DFT results

NbVCo₂Sn₂ in Pm by DFT (r2SCAN) → electron effective mass m_e* at 2° from the (001) normal 0.44 m_e, electron mass parallel to the b-axis 0.76 m_e, electron effective mass at 2° from the a axis 0.85 m_e
AgZnF₃ in R3̄c by DFT (r2SCAN) → ab-plane effective electron mass 0.42 m_e, electron effective mass along the c axis 0.46 m_e
CaSn₂F₆ in P1̄ by r2SCAN+rVV10 → conduction-band effective mass at 8° to the b direction 0.51 m_e, electron effective mass at 5° from the a axis 1.3 m_e, electron effective mass m_e* at 3° from the (001) normal 20 m_e
TbErCF2 in P3m1 by DFT (r2SCAN) → ab-plane effective electron mass 0.47 m_e, electron effective mass along the c axis 0.86 m_e
In₂SiTe₆ in C2/c by r2SCAN+rVV10 → electron effective mass at 4° from the a axis 0.29 m_e, electron mass parallel to the b-axis 1.1 m_e, electron effective mass m_e* at 4° from the (001) normal 2.2 m_e
CsCuIrBr6 in C2 by r2SCAN+rVV10 → effective mass of electrons at an angle of 2° to the normal of the (100) plane 6.1 m_e, effective mass m_n* for electrons 2° away from the c axis 10 m_e, electron mass parallel to the b-axis 18 m_e
SrYBS4 in P21/m by DFT (r2SCAN) → electron mass parallel to the b-axis 0.58 m_e, effective mass m_n* for electrons 13° away from the c axis 0.59 m_e, effective mass of electrons at an angle of 13° to the normal of the (100) plane 1.7 m_e
TlBSe3 in Cc by DFT (r2SCAN) → electron effective mass m_e* at 13° from the (001) normal 0.27 m_e, electron mass parallel to the b-axis 0.43 m_e, electron effective mass at 13° from the a axis 0.79 m_e
AcZnPuO₆ in P312 by DFT (r2SCAN) → ab-plane effective electron mass 8.7 m_e, electron effective mass along the c axis 5.3 m_e
CaAc₂ZrO₆ in P2₁/c by DFT (r2SCAN) → electron mass parallel to the b-axis 1.2 m_e, electron effective mass m_e* at 9° from the (001) normal 1.4 m_e, electron effective mass at 9° from the a axis 4.0 m_e
magnesium oxalate (MgC₂O₄) in P2₁/c by DFT (r2SCAN) → effective mass m_n* for electrons 5° away from the c axis 1.4 m_e, electron mass parallel to the b-axis 2.9 m_e, effective mass of electrons at an angle of 5° to the normal of the (100) plane 15 m_e
CaNdInBr₆ in P3̄1c by r2SCAN+rVV10 → ab-plane effective electron mass 1.8 m_e, electron effective mass along the c axis 1.2 m_e
ordered Ba₀.₅Sr₁.₅Ge in Pmc2₁ by DFT (r2SCAN) → m_e* along a 0.11 m_e, electron effective mass along the c axis 0.40 m_e, electron mass parallel to the b-axis 0.57 m_e
BaReN3 in C2/c by DFT (r2SCAN) → effective mass m_n* for electrons 5° away from the c axis 1.6 m_e, electron mass parallel to the b-axis 3.8 m_e, effective mass of electrons at an angle of 5° to the normal of the (100) plane 5.9 m_e
CsDyZnSe₃ in Cmcm by r2SCAN+rVV10 → m_e* along a 0.26 m_e, electron effective mass along the c axis 1.3 m_e, electron mass parallel to the b-axis 2.2 m_e
Ge2P2S6 in Pc by r2SCAN+rVV10 → m_e* at 2° from [101̄] 0.46 m_e, electron mass parallel to the b-axis 1.3 m_e, effective mass of electrons at an angle of 21° to the normal of the (100) plane 1.5 m_e